According to r²SCAN, ZrCo<sub>2</sub>Si<sub>2</sub> (zirconium cobalt silicide) in I4/mmm, #139 has a field gradient Vzz (Zr) of -1.02 ×10²¹ V/m², a field gradient's asymmetry (Zr) of 0.00, a quadrupole coupling size (Zr) of 4.33 MHz, a highest NQR line (Zr) of 1.30 MHz, a field gradient Vzz (Co) of -0.83 ×10²¹ V/m² and a field gradient's asymmetry (Co) of 0.00.

At the r²SCAN level, the Ca-Rh-Au compound Ca<sub>4</sub>RhAu<sub>3</sub> in R-3m, #166 shows an electrons per atom (filled shells, Rh 4d) of 9.0, a band centre from the Fermi level (filled shells, Rh 4d) of -1.54 eV, an electrons per atom (filled shells, Au 5d) of 9.8 and a band centre from the Fermi level (filled shells, Au 5d) of -4.83 eV.

At the r2SCAN+rVV10 level, P63mc InN(11-20) on Fm-3m NaBr(100) shows a work of separation of 0.989 J/m², a shortest distance across of 2.36 Å and an interface dipole of 0.935 eV.

At the GGA-PBEsol level, Ti<sub>4</sub>Zr<sub>3</sub>VGe<sub>4</sub> (titanium zirconium vanadium germanide) in I-42m, #121 shows a density of 6.529 g/cm³, a mean distance to the nearest neighbour of 2.610 Å, a lattice constant a of 5.295 Å, a lattice constant c of 14.63 Å, a mean distance from V to its 8 nearest neighbours of 2.698 Å and a mean distance from Zr to its 8 nearest neighbours of 2.729 Å.

According to r²SCAN, glaserite-type K<sub>3</sub>ScV<sub>2</sub>O<sub>8</sub> (remark: without LO-TO splitting) has a highest zone-center phonon frequency of 969 cm⁻¹.

According to r2SCAN with HSE06 band edges, Al on Si's site in Na2HfSi2O7 in P-1 (site 2i at 0.27 0.85 0.85) has a transition level above valence band (0/-1) of 1.76 eV and a transition level below conduction band (0/-1) of 4.71 eV.

According to r2SCAN+U, ZnNiP<sub>2</sub>O<sub>7</sub> in P-1, #2 has a quadrupole coupling size (Ni) of 23.6 MHz and a highest NQR line (Ni) of 11.8 MHz.

At the r²SCAN level, TiVSi<sub>4</sub> (titanium vanadium silicide) in F222, #22 shows a density of 4.43 g/cm³, an energy above competing phases of 28 meV/atom, a cohesive energy of 5.15 eV/atom and a states at Fermi level of 0.31 per eV per atom.